DFT results

Compound, Symmetry, Theory, Result
Gd-Co-Al compound Gd₆Co₂Al, Immm, r2SCAN meta-GGA, energy above the convex hull 9 meV per atom; atomization energy per atom 4.27 eV per atom; DOS(EF) 0.58 per eV per atom; bare electronic specific heat coefficient γ 12.42 mJ/(mol K²); theoretical density 7.80 g/cm3
Au-Zn compound Au₂Zn, Cmcm, r2SCAN meta-GGA, energy above the convex hull 11 meV per atom; atomization energy per atom 2.94 eV per atom; DOS(EF) 0.23 per eV per atom; bare electronic specific heat coefficient γ 1.62 mJ/(mol K²); theoretical density 15.57 g/cm3; formation energy with SOC -0.176 eV per atom
Sc-Co-Ga compound ScCo₄Ga₃, P4/mmm, r2SCAN meta-GGA, energy above the convex hull 35 meV per atom; atomization energy per atom 4.21 eV per atom; DOS(EF) 0.32 per eV per atom; bare electronic specific heat coefficient γ 6.08 mJ/(mol K²); theoretical density 8.15 g/cm3
strontium ruthenium zinc boride SrRu₂Zn₂B, P4/mmm, r2SCAN meta-GGA, energy above the convex hull 30 meV per atom; atomization energy per atom 4.17 eV per atom; DOS(EF) 0.63 per eV per atom; bare electronic specific heat coefficient γ 8.94 mJ/(mol K²); theoretical density 7.15 g/cm3